{"compound": "orthorhombic AuBTe2", "space_group": "Ibam, #72", "method": "r2SCAN+D4", "ΔHf [eV per atom]": 0.12}
{"compound": "ZrH3", "space_group": "Fm-3m", "method": "PBE", "ΔHf [eV per atom]": -0.25}
{"compound": "hexagonal CsVBr3", "space_group": "P6_3/mmc, #194", "method": "PBE", "ΔHf [eV per atom]": -1.30}
{"compound": "cubic LiCu3ZrS4", "space_group": "P-43m, #215", "method": "PBE", "ΔHf [eV per atom]": -0.83}
{"compound": "trigonal HgCd2", "space_group": "P-3m1, #164", "system": "non-spin-polarized", "method": "r2SCAN", "ΔHf [eV per atom]": 0.04}
{"compound": "orthorhombic Y2Cu2Al", "space_group": "Cmmm, #65", "method": "r2SCAN", "ΔHf [eV per atom]": -0.36}
{"compound": "orthorhombic TiCr2Si6", "space_group": "C222, #21", "method": "PBE", "ΔHf [eV per atom]": -0.38}
{"compound": "orthorhombic RaGeF4", "space_group": "Aem2, #39", "method": "r2SCAN+rVV10", "ΔHf [eV per atom]": -3.26}